Simulation summary

r²SCAN run on Ag₂AlSnS₄ (I4̄, #82) finished: g(E_F) = 0.16 per eV per atom
r²SCAN run on Ti3SnN2 (P63/mmc) finished: g(E_F) = 0.60 per eV per atom
r²SCAN run on ScIn₂Sn (P4/mmm, #123) finished: g(E_F) = 0.45 per eV per atom
r2SCAN+rVV10 run on La₈Bi₄AsTe₃ (R3̄m, #166) finished: g(E_F) = 0.43 per eV per atom
r²SCAN run on Mg₂ZrRh₃ (P3̄m1, #164) finished: g(E_F) = 0.25 per eV per atom
r²SCAN run on Cr₄Mn₂Ga₃C₃ (C2/c, #15) finished: g(E_F) = 0.31 per eV per atom
r²SCAN run on MoNi₁₂Cu₃ (P4/mmm, #123) finished: g(E_F) = 0.79 per eV per atom
r²SCAN run on BaNiGa₄ (Pmma, #51) finished: g(E_F) = 0.32 per eV per atom